formula & space group & theory & result \\
\hline
FeNb$_2$H$_2$ & I4/mmm & r2SCAN, from the Fermi surface & mean free-carrier plasma frequency ω$_{pl}$ 3.56 eV \\
NiRh2Te4 & C2/m & r2SCAN meta-GGA & crystallographic density D$_x$ 8.48 g/cc; decomposition energy (negative if stable) 55 meV per atom; cohesive energy (E$_{coh}$) 3.88 eV/atom; D(E$_F$) 0.31 per eV per atom \\